First-principles data

According to SevenNet-0 (machine-learned potential), LaNbSe4 (space group C2/c) has a shear modulus (VRH average) of 13.38 GPa, a Young's modulus E in the Hill approximation of 36.65 GPa, a ν_VRH of 0.370, a longitudinal sound speed in the polycrystalline material of 3.420 km s⁻¹, a polycrystalline transverse sound velocity of 1.554 km s⁻¹ and a Debye temperature from elastic wave velocities of 173.1 K.